Computed values

MgZnO2 in P3m1, #156 by DFT-PBEsol → unit cell volume 47.31 Å³, number of formula units Z 1, volume per atom 11.83 Å³
Na2BrI in P4/mmm, #123 by vdW-DF3-opt2 → unit cell volume 119.1 Å³, number of formula units Z 1
CsSb2F7 in Fmm2 by DFT-r2SCAN → unit cell volume 794.0 Å³, number of formula units Z 4
BaSrTi2O6 in Pmm2 by MACE-MPA-0 (machine-learned potential) → unit cell volume (10 atoms) 128.5 Å³, volume per atom 12.85 Å³
Sc2AsPO6 in R3m, #160 by MS-B86bl → unit cell volume (hexagonal axes, Z = 3) 450.9 Å³
Li2CrO3 in Cmcm, #63 by r²SCAN+U → unit cell volume 237.8 Å³, number of formula units Z 4
Al5O7(OH) in P63mc, #186 by DFT-r2SCAN → unit cell volume (Z = 2) 236.0 Å³
Y3B2 in Pmma, #51 by DFT-r2SCAN → unit cell volume 1673 Å³, number of formula units Z 16, volume per atom 20.91 Å³
Ra3SiO in Pnma, #62 by DFT-HSE06 → unit cell volume 678.2 Å³, number of formula units Z 4
LaFeSb2 in P4/nmm by DFT-PBE → unit cell volume 200.8 Å³, number of formula units Z 2, volume per atom 25.10 Å³
ordered Ba0.25Sr0.75HI in Pmm2, #25 by r²SCAN+rVV10 → unit cell volume 315.4 Å³, number of atoms in the cell 12, volume per atom 26.28 Å³
YMoN3 in Cmcm by AM05 → unit cell volume 264.8 Å³, number of atoms in the cell 20